Within r2SCAN with HSE06 band edges, Cu2HgIn2S5 in Cm is found to have a p type limit above valence band of 0.12 eV and a n type limit below conduction band of 0.06 eV.
Cd2(SO4)(OH)2 in C2/c was studied in r2SCAN with HSE06 band edges (remark: only lower bounds), where its p type limit above valence band equals 1.23 eV and its n type limit below conduction band equals 0.11 eV.